Computed values

With r2SCAN+DMFT at 600 K with a fixed double counting, we obtain for CoNi3Si4 (Pm) a minimum of the magnetic-ion character at the VBM and at the CBM (DMFT, 0 if gapless or if the gap is set by a wide band) of 0.00 %.
Calculations on FeSr$_{2}$O$_{3}$Br (P4/nmm) (double counting: following, kelvin: 600) with r2SCAN+DMFT at 600 K yield a minimum of the magnetic-ion character at the VBM and at the CBM (DMFT, 0 if gapless or if the gap is set by a wide band) of 53 %.
With PBEsol+DMFT at 600 K with U = 5 eV, we obtain for VHfI$_{6}$ (P-31m) (u: 5.0, double counting: following, bands: pbesol, kelvin: 600) a minimum of the magnetic-ion character at the VBM and at the CBM (DMFT, 0 if gapless or if the gap is set by a wide band) of 46 %.
With PBEsol+DMFT at 600 K with a fixed double counting, we obtain for Co$_{9}$MnZr$_{2}$Lu$_{4}$Si$_{2}$ (P-3m1) (double counting: fixed, bands: pbesol, kelvin: 600) a minimum of the magnetic-ion character at the VBM and at the CBM (DMFT, 0 if gapless or if the gap is set by a wide band) of 0.00 %.
Calculations on TcBaO$_{3}$ (Pm-3m) (double counting: following, bands: r2scan, kelvin: 600) with r2SCAN+DMFT at 600 K yield a minimum of the magnetic-ion character at the VBM and at the CBM (DMFT, 0 if gapless or if the gap is set by a wide band) of 73 %.
With r2SCAN+DMFT at 600 K, we obtain for Mn$_{2}$KN$_{2}$ (I4/mmm) (double counting: following, kelvin: 600) a minimum of the magnetic-ion character at the VBM and at the CBM (DMFT, 0 if gapless or if the gap is set by a wide band) of 0.00 %.
With r2SCAN+DMFT at 600 K with a fixed double counting, we obtain for BiPb$_{7}$Pd$_{8}$CoZr$_{8}$ (R3m) (double counting: fixed, bands: r2scan, kelvin: 600) a minimum of the magnetic-ion character at the VBM and at the CBM (DMFT, 0 if gapless or if the gap is set by a wide band) of 0.00 %.
With PBEsol+DMFT at 600 K with a fixed double counting, we obtain for Cr$_{2}$TiHfGe$_{2}$ (P-62m) (double counting: fixed, bands: pbesol, kelvin: 600) a minimum of the magnetic-ion character at the VBM and at the CBM (DMFT, 0 if gapless or if the gap is set by a wide band) of 0.00 %.
Calculations on Mn$_{3}$SiC (Cmcm) (j: 0.72, double counting: fixed, bands: r2scan, kelvin: 600) with r2SCAN+DMFT at 600 K with J = 0.72 eV and a fixed double counting yield a minimum of the magnetic-ion character at the VBM and at the CBM (DMFT, 0 if gapless or if the gap is set by a wide band) of 0.00 %.
Calculations on MnNbSi (P-62m) (double counting: fixed, bands: pbesol, kelvin: 600) with PBEsol+DMFT at 600 K with a fixed double counting yield a minimum of the magnetic-ion character at the VBM and at the CBM (DMFT, 0 if gapless or if the gap is set by a wide band) of 0.00 %.
Calculations on MnAl3C3 (#160) (double counting: fixed, bands: r2scan, kelvin: 600) with r2SCAN+DMFT at 600 K with a fixed double counting yield a minimum of the magnetic-ion character at the VBM and at the CBM (DMFT, 0 if gapless or if the gap is set by a wide band) of 0.00 %.
Calculations on Rh$_{3}$Cr (Pm-3m) with r2SCAN+DMFT at 600 K with a fixed double counting yield a minimum of the magnetic-ion character at the VBM and at the CBM (DMFT, 0 if gapless or if the gap is set by a wide band) of 0.00 %.
With PBEsol+DMFT at 600 K with a fixed double counting, we obtain for Pt$_{5}$Pd$_{4}$Fe (Cmmm) a minimum of the magnetic-ion character at the VBM and at the CBM (DMFT, 0 if gapless or if the gap is set by a wide band) of 0.00 %.
With PBEsol+DMFT at 600 K with a fixed double counting, we obtain for Co3Ni (Pm-3n) (double counting: fixed, bands: pbesol, kelvin: 600) a minimum of the magnetic-ion character at the VBM and at the CBM (DMFT, 0 if gapless or if the gap is set by a wide band) of 0.00 % and a mean persistent Co moment (DMFT) of 1.01 μ_B.
Calculations on Co2TaAl (Fm-3m) (u: 8.2, j: 0.1, double counting: fixed, bands: pbesol, kelvin: 600) with PBEsol+DMFT at 600 K with U = 8.2 eV, J = 0.1 eV and a fixed double counting yield a minimum of the magnetic-ion character at the VBM and at the CBM (DMFT, 0 if gapless or if the gap is set by a wide band) of 0.00 %.
Calculations on 1T-FeTe$_{2}$ (double counting: fixed, kelvin: 600) with PBEsol+DMFT at 600 K with a fixed double counting yield a minimum of the magnetic-ion character at the VBM and at the CBM (DMFT, 0 if gapless or if the gap is set by a wide band) of 0.00 %.
Calculations on Ca2Fe3RhAs4 (P42/mcm) (double counting: fixed, bands: r2scan, kelvin: 600) with r2SCAN+DMFT at 600 K with a fixed double counting yield a minimum of the magnetic-ion character at the VBM and at the CBM (DMFT, 0 if gapless or if the gap is set by a wide band) of 0.00 %.
Calculations on TiCr$_{4}$Zn$_{11}$N$_{16}$ (P-4) (double counting: following, bands: pbesol, kelvin: 600) with PBEsol+DMFT at 600 K yield a minimum of the magnetic-ion character at the VBM and at the CBM (DMFT, 0 if gapless or if the gap is set by a wide band) of 0.00 %.
With r2SCAN+DMFT at 600 K with a fixed double counting, we obtain for Co2Al5 (P63/mmc) a minimum of the magnetic-ion character at the VBM and at the CBM (DMFT, 0 if gapless or if the gap is set by a wide band) of 0.00 %.
With r2SCAN+DMFT at 600 K, we obtain for Ti$_{4}$ScN$_{5}$ (R-3m) (double counting: following, bands: r2scan, kelvin: 600) a minimum of the magnetic-ion character at the VBM and at the CBM (DMFT, 0 if gapless or if the gap is set by a wide band) of 0.00 %.
With PBEsol+DMFT at 600 K with a fixed double counting, we obtain for MnNbSb (F-43m) (double counting: fixed, bands: pbesol, kelvin: 600) a minimum of the magnetic-ion character at the VBM and at the CBM (DMFT, 0 if gapless or if the gap is set by a wide band) of 0.00 %.
Calculations on Ge$_{2}$V$_{2}$O$_{7}$ (C2/c) with r2SCAN+DMFT at 600 K yield a minimum of the magnetic-ion character at the VBM and at the CBM (DMFT, 0 if gapless or if the gap is set by a wide band) of 84 %.
With PBEsol+DMFT at 600 K, we obtain for NiMgSi$_{2}$O$_{6}$ (P2$_{1}$/c) (double counting: following, bands: pbesol, kelvin: 600) a minimum of the magnetic-ion character at the VBM and at the CBM (DMFT, 0 if gapless or if the gap is set by a wide band) of 0.00 %.
With r2SCAN+DMFT at 600 K with a fixed double counting, we obtain for RhNiFe$_{4}$ (P4/mmm) (double counting: fixed, bands: r2scan, kelvin: 600) a minimum of the magnetic-ion character at the VBM and at the CBM (DMFT, 0 if gapless or if the gap is set by a wide band) of 0.00 % and a mean persistent Fe moment (DMFT) of 2.23 μ_B.